Calculated properties

r²SCAN gives ScMoRh6 (P4/mmm) a bulk modulus K of 245 GPa.
r²SCAN+rVV10 predicts that UZr2S6 (P-31m) has a computed minimum direct energy gap of 0.29 eV and a computed band gap in the presence of spin-orbit coupling of 0.26 eV.
r²SCAN gives Ti7Bi (I4/mmm) ((110)-plane biaxial strain: +3%) a lattice strain perpendicular to the (110) planes of -1.399 %.
r²SCAN predicts that Pt3CuSn (C2/c) has a C46 of -10.1 GPa.